CrGeO4 (Pmn21)
functional: r2SCAN+U
unit-cell volume (Z = 2): 112.9 Å³
volume per atom: 9.410 Å³

A15 SnV3
functional: AM05
unit-cell volume (8 atoms): 117.3 Å³

In2PSb (R3m)
functional: LDA
unit cell volume (hexagonal axes): 352.9 Å³
number of atoms in the cell: 12
volume per atom: 29.41 Å³

Pt3S2Se2Te2 (P3m1)
functional: rev-vdW-DF2
unit cell volume: 196.3 Å³
number of formula units Z: 1
volume per atom: 21.81 Å³